Calculated properties

MACE-MPA-0 (machine-learned potential) run on rhombohedral Cu5Ge2 (R-3m) finished: cell volume V (hexagonal axes) = 294.9 Å³, number of formula units Z = 3
DFT-PBEsol run on hexagonal TiNiGe (P-6m2) finished: cell volume V (Z = 1) = 40.36 Å³, volume per atom = 13.45 Å³
DFT-r2SCAN run on EuMg2Ag (Cmcm) finished: cell volume V (Z = 4) = 408.0 Å³, volume per atom = 25.50 Å³
DFT-r2SCAN run on hexagonal KCdCO3F (P-6m2) finished: cell volume V (Z = 1) = 98.06 Å³
r2SCAN+rVV10 run on orthorhombic SrCa(SO4)2 (Amm2) finished: cell volume V (24 atoms) = 322.3 Å³
r2SCAN+rVV10 run on orthorhombic Ba4GeSiSe8 (Pmc21) finished: cell volume V (28 atoms) = 838.6 Å³, volume per atom = 29.95 Å³
r2SCAN+rVV10 run on rhombohedral MgZnSn2O6 (R3) finished: cell volume V (hexagonal axes) = 337.4 Å³, number of formula units Z = 3
r2SCAN+rVV10 run on hexagonal PdWP2 (P63/mmc) finished: cell volume V (8 atoms) = 119.9 Å³
r2SCAN+rVV10 run on NaScTe2 (R-3m) finished: cell volume V (hexagonal axes, 12 atoms) = 341.2 Å³
PBE+U run on Cs2Co3SnF12 (R-3m) finished: cell volume V (hexagonal axes) = 946.6 Å³, number of atoms in the cell = 54, volume per atom = 17.53 Å³
PET-MAD-S 1.6 (machine-learned potential) run on CdP4 (P21/c) finished: cell volume V = 207.2 Å³, number of atoms in the cell = 10
r2SCANh run on Heusler Co2TiSn (Fm-3m) finished: cell volume V (16 atoms) = 223.2 Å³
Stillinger-Weber (force field) run on rhombohedral Cd4ZnTe5 (R3m) finished: cell volume V (hexagonal axes) = 982.0 Å³, number of formula units Z = 3
DFT-PBEsol run on rhombohedral In4AlP2As3 (R3m) finished: cell volume V (hexagonal axes) = 778.0 Å³, number of atoms in the cell = 30
DFT-r2SCAN run on SrGa2O4 (P21/m) finished: cell volume V (14 atoms) = 169.6 Å³
DFT-PBEsol run on trigonal Ga2AlP3 (P3m1) finished: cell volume V = 121.4 Å³, number of formula units Z = 1
r2SCAN+rVV10 run on Hf4TiN5 (R-3m) finished: cell volume V (hexagonal axes, 30 atoms) = 333.9 Å³
DFT-PBEsol run on tetragonal Ni2InSn (P4/mmm) finished: cell volume V = 60.58 Å³, number of atoms in the cell = 4
DFT-r2SCAN run on Ru3Al2Ge2 (I4/mmm) finished: cell volume V = 193.5 Å³, number of atoms in the cell = 14
DFT-r2SCAN run on hexagonal ZrAgIn (P-62m) finished: cell volume V (9 atoms) = 183.6 Å³
DFT-HSE06 run on orthorhombic ZnAlAsSe (I212121) finished: cell volume V = 369.9 Å³, number of atoms in the cell = 16
DFT-PBE run on CsReSe4 (I41/amd) finished: cell volume V = 981.0 Å³, number of formula units Z = 4
DFT-r2SCAN run on tetragonal Sr5Ag2O8 (I4/mmm) finished: cell volume V = 449.4 Å³, number of formula units Z = 2
MACE-MPA-0 (machine-learned potential) run on rhombohedral LaSc2YO6 (R32) finished: cell volume V (hexagonal axes, Z = 3) = 394.2 Å³
DFT (LDA) run on orthorhombic Ta3Ni2Al4 (C222) finished: cell volume V = 264.3 Å³, number of atoms in the cell = 18
PET-OMat-S+D3(BJ) (machine-learned potential) run on monoclinic Cd2ZnCl6 (C2/m) finished: cell volume V = 430.6 Å³, number of formula units Z = 2
DFT-r2SCAN run on cubic Co3Sn7 (Im-3m) finished: cell volume V = 770.4 Å³, number of formula units Z = 4
DFT-r2SCAN run on orthorhombic HfSi2O6 (C222) finished: cell volume V (18 atoms) = 303.0 Å³, volume per atom = 16.84 Å³
DFT-r2SCAN run on tetragonal Pd3Zn (I4/mmm) finished: cell volume V = 116.6 Å³, number of formula units Z = 2
optB88-vdW run on rhombohedral AgSb3 (R-3m) finished: cell volume V (hexagonal axes, Z = 3) = 338.5 Å³
DFT-r2SCAN run on Cu5Zn4Sn (P4/mmm) finished: cell volume V (10 atoms) = 135.8 Å³
DFT-HSE06 run on calcium metagermanate perovskite (Pnma) finished: cell volume V (20 atoms) = 206.6 Å³